CrWMo2C2N2 (space group P-3m1) by optPBE-vdW -> conventional cell volume (Z = 2) 159.0 Å³, volume per atom 9.937 Å³
MgCd3SeTe2S (space group Pm) by DFT-HSE06 -> conventional cell volume 244.6 Å³, number of formula units Z 1
Sc4C2F3 (space group P-3m1) by r2SCAN+D3(BJ) -> conventional cell volume 115.7 Å³, number of atoms in the cell 9, volume per atom 12.85 Å³
Zn4Se3S (space group P-43m) by r2SCANh -> conventional cell volume 175.4 Å³, number of atoms in the cell 8, volume per atom 21.92 Å³
Lu2Tl2SSe3 (space group P3m1) by DFT-PBEsol -> conventional cell volume 208.1 Å³, number of formula units Z 1
La2MnVO6 (space group P4/mmm) by MACE-MPA-0 (machine-learned potential) -> conventional cell volume (10 atoms) 123.8 Å³, volume per atom 12.38 Å³
Sr2Au2CoO2S2 (space group I4/mmm) by vdW-DF -> conventional cell volume (18 atoms) 327.5 Å³
Ti2V10CrMo3 (space group Pmmm) by DFT-HSE06 -> conventional cell volume 219.9 Å³, number of atoms in the cell 16
Sc7Ga5Ge6O30 (space group P1) by MACE-MPA-0 (machine-learned potential) -> conventional cell volume (48 atoms) 596.8 Å³
Gd15Ti9O40 (space group Pm) by DFT-r2SCAN -> conventional cell volume 877.4 Å³, number of formula units Z 1
Sb2Te3 (space group C2/m) by PET-OMat-S+D3(BJ) (machine-learned potential) -> conventional cell volume (Z = 4) 622.7 Å³, volume per atom 31.14 Å³
CdAl4P4Se (space group Cm) by r2SCANh -> conventional cell volume 434.8 Å³, number of formula units Z 2
Tl3ClBr2 (space group P-6m2) by MACE-MPA-0 (machine-learned potential) -> conventional cell volume (Z = 1) 225.8 Å³
Ag2HfVO5 (space group Pbcn) by r2SCAN+U -> conventional cell volume 1171 Å³, number of atoms in the cell 72
alpha-quartz GeO2 (space group P3121) by DFT-r2SCAN -> conventional cell volume 122.6 Å³, number of atoms in the cell 9
SrDyIO6 (space group P-31c) by DFT-r2SCAN -> conventional cell volume (18 atoms) 275.2 Å³